First-principles data

| compound | symmetry | system | theory | remark | result |
|---|---|---|---|---|---|
| titanite-type AlCaO5Ta | - | N_O defect, site 4e at 0 0.07 0.25 | r²SCAN with HSE06 band edges | further charges may be stable | number of unpaired electrons (q = +3) 0.00; number of unpaired electrons (q = +2) 1; number of unpaired electrons (q = 0) 1; number of unpaired electrons (q = -1) 0.00 |
| Y3AuIn3Ge2 | P-62m | - | r²SCAN | - | nearest-neighbour bond length d(In–Ge) 2.83 Å; nearest-neighbour bond length d(Au–In) 2.84 Å; nearest-neighbour bond length d(Y–Au) 3.02 Å |